Computed values

tetragonal Ca$_{8}$As$_{5}$S (space group I$\bar{4}$) was studied in r2SCAN+rVV10, where its shear modulus equals 28.5 GPa, its Young's modulus equals 72.0 GPa, its Poisson ratio equals 0.26, its density equals 3.50 g/cm³, its hydrostatic bulk modulus equals 50.4 GPa and its universal anisotropy index equals 0.43.